DFT results

compound  symmetry  case  functional  remark  γ_surf [J m⁻²]  measured
LaZn2PN4  I-42m  (101) surface  DFT (r2SCAN)  may be polar  2.20  -
S2N2  P21/c  (011) face  r2SCAN+rVV10  -  0.17  -
Ca2Bi2O7  P3121  (10-13) surface  DFT (r2SCAN)  may be polar  1.03  -
PtAuSn4  P4/mmm  (101) face, film 11.4 angstroms in thickness  PET-MAD-S 1.6 (machine-learned potential)  -  0.53  -
Rb2CrO4  Pnma  (102) face, spin polarization neglected  r2SCAN+rVV10  -  0.38  -
CaNi3Al2  Cmmm  (221) surface, no spin  DFT (r2SCAN)  -  1.49  -
Li2FeAlO4  C2221  (332) face  DFT (r2SCAN)  may be polar  1.42  -
AgHg2InTe4  P-42m  (102) surface  r2SCAN+rVV10  -  0.33  -
SrAl2Si2  P-3m1  (0001) surface, ending in Al over Si  DFT (r2SCAN)  -  0.89  -
polar orthorhombic ZrO2  -  (210) face  r2SCAN+rVV10  -  1.69  ZrO2 (amorphous): mean surface energy 0.5 J/m² (surface in air, drop solution calorimetry)
Hf3GeO8  I-42m  (100) face  DFT (r2SCAN)  -  1.68  -
CaMgIn  P-62m  (10-10) face, film 6.9 angstroms in thickness  PET-OMAD-S (machine-learned potential)  -  0.78  -